Simulation summary

With r2SCAN+rVV10, we obtain for P-6m2 WN(0001) on Pnma YScO3(110) (remark: this method failed a lab check: work of separation) a work of separation (WoS) of 2.57 J/m².

With DFT (PBEsol), we obtain for Ga2In (I4/mmm) a ΔEf of 0.04 eV/atom.

With r2SCAN meta-GGA, we obtain for CaLa5Y4 (P4/mmm) an EFG tensor eigenvalue Vzz for Ca of -0.66 ×10²¹ V/m², an electric field gradient asymmetry η at the calcium nucleus of 0.74, an unsigned quadrupole coupling constant (QCC) of Ca of 0.654 MHz and a highest pure quadrupole resonance frequency of calcium of 0.132 MHz.

With r2SCAN+rVV10, we obtain for Au2CaGeS4 (I222) a convex hull distance ΔE_hull of 59 meV/atom, a cohesion energy of 4.02 eV/atom, a density of 5.72 g/cm3 and a formation enthalpy with spin-orbit coupling of -0.732 eV/atom.

With MACE-MPA-0 (machine-learned potential), we obtain for Cu5Mn (Cmmm) (remark: without LO-TO splitting) a highest optical phonon frequency at Γ of 224 1/cm.

Calculations on B6As5N (P31m) with DFT (PBEsol) yield a bulk modulus B of 162 GPa.

With r2SCAN meta-GGA, we obtain for Ag2RbPO4 (I-42m) an atomic volume of 14.9 Å3/atom.

Calculations on a (010)-oriented surface of Ir2Y3Ge3 (Cmcm) (top layer 2 Y, then 2 Ge) with r2SCAN meta-GGA yield a surface formation energy of 1.03 J/m².

Calculations on bcc V with OFR2 yield a magnetic moment of 0.00 Bohr magnetons per atom.

With r2SCAN meta-GGA, we obtain for Os2ThSi2 (I4/mmm) an intermediate-to-maximum principal plasma frequency ratio of 0.67, a solar absorption efficiency of a flat surface of 52 %, a visible light transmittance of a film 10 nm thick of 34 %, a LSPR quality factor −ε′/ε″ (λ = 633 nm) of 0.00, a reflectivity at 633 nm of 37 % and a difference in %R between polarizations (λ = 633 nm) of 1 points.

With r2SCAN+rVV10, we obtain for NaAlSb4 (Pnma) a density of 4.89 g/cm3, a ΔE vs. competing phases of 13 meV/atom and a cohesion energy of 2.89 eV/atom.

Calculations on a TiNi/SiGe (001) stack with r2SCAN with HSE06 band edges (remark: this method failed its lab check) yield an n-type Schottky barrier of 0.49 eV and a p-type Schottky barrier of 0.55 eV.